Calculated properties

Task: estimate the DD-r²SCANH with spin-orbit coupling result for AuSr₂O₂I [R-3m].
Answer: calculated band gap 4.09 eV

Task: estimate the r²SCAN+U+rVV10 result for Pb2MnNbO6 [P1].
Answer: calculated smallest direct gap 1.45 eV

Task: estimate the EAM (force field) result for Mo₂TiTa [Fm-3m].
Answer: aggregate compressional wave velocity V_P 5.494 km/s, polycrystalline transverse sound velocity 2.856 km/s and Θ_D (elastic) 373.8 K

Task: estimate the GGA-PBEsol result for MoSiC₂ [P6₃mc] (at the lattice parameters of ZrSiC₂) (remark: doubtful).
Answer: N(E) within ~0.2 eV of E_F 0.405 states/eV per atom